DFT results

| Crystal | Symmetry | System | Method | Result |
|---|---|---|---|---|
| BaCN2 | I4/mcm | - | DFT-r2SCAN | cell volume per atom 16.3 Å³/atom |
| SrBiSbO6 | P312 | - | r2SCAN+rVV10 | crystallographic density D_x 6.30 g/cm3; signed distance to the hull of all other phases (positive above) 27 meV per atom; crystal binding energy relative to isolated atoms 4.55 eV per atom |
| VSbO4 (vanadium antimonate) | I41md | element: V | PBEsol+U+V | mean Hubbard parameter U from linear-response calculations 6.36 eV; average intersite interaction V with the ligands from linear-response theory 1.22 eV; d-orbital contribution to the valence band maximum from PBEsol+U+V 22 % |
| HfAs | P-6m2 | - | r2SCAN+rVV10 | crystallographic density D_x 10.61 g/cm3; signed distance to the hull of all other phases (positive above) 128 meV per atom; crystal binding energy relative to isolated atoms 5.92 eV per atom; density of states at the Fermi level 0.28 per eV per atom |